Calculated properties

Ti3Ru3Rh2Ge2 (space group P4/nmm, tetragonal) by DFT (r2SCAN) → density 9.40 g/cm³, cohesive energy 5.93 eV/atom, states at Fermi level 0.28 per eV per atom
Cu2AlBSe4 (space group I-4, tetragonal) by DFT (r2SCAN) → density 5.20 g/cm³, energy above competing phases 35 meV/atom, cohesive energy 3.92 eV/atom
double perovskite cesium sodium scandium chloride (space group Fm-3m, cubic) by r2SCAN+rVV10 → density 3.22 g/cm³, energy above competing phases -29 meV/atom, cohesive energy 3.96 eV/atom
Ir3Si (space group P4/mmm, tetragonal) by DFT (r2SCAN) → density 18.37 g/cm³, energy above competing phases 252 meV/atom, cohesive energy 6.68 eV/atom, states at Fermi level 0.91 per eV per atom [lab value: Ir3Si (SeTl type, I4/mcm): density = 18.52 g/cm³]
Cu2Br3Cl (space group P1, triclinic) by optB86b-vdW → density 4.62 g/cm³
Ru2Cu (space group P-3m1, trigonal) by DFT-PBE → density 11.00 g/cm³, energy above competing phases 65 meV/atom, cohesive energy 5.61 eV/atom, states at Fermi level 0.76 per eV per atom
As2SeS (space group Pc, monoclinic) by rev-vdW-DF2 → density 4.22 g/cm³
Rb2Ge2O5 (space group R32, rhombohedral) by DFT (r2SCAN) → density 3.75 g/cm³, energy above competing phases 10 meV/atom, cohesive energy 4.50 eV/atom